zinc-blende aluminum nitride, carriers: holes by a thermal average over PBEsol's bands (fitted to HSE06's, with spin-orbit coupling) -> m*h,cond (HSE06 bands) 1.520 m_e
NaScS₂ (space group R3̄m, no. 166), carriers: holes by a thermal average over PBEsol's bands (fitted to HSE06's, with spin-orbit coupling) -> m*h,cond (HSE06 bands) 0.790 m_e
hexagonal La2O3 (space group P-3m1), carriers: both by a thermal average over PBEsol's bands (fitted to HSE06's, with spin-orbit coupling) -> m*h,cond (HSE06 bands) 2.450 m_e
antiperovskite Na₃HTe, carriers: holes by a thermal average over PBEsol's bands (fitted to HSE06's, with spin-orbit coupling) -> m*h,cond (HSE06 bands) 1.212 m_e
magnesium hydride (space group I4₁/amd, no. 141), carriers: holes by a thermal average over PBEsol's bands (fitted to HSE06's) -> m*h,cond (HSE06 bands) 0.790 m_e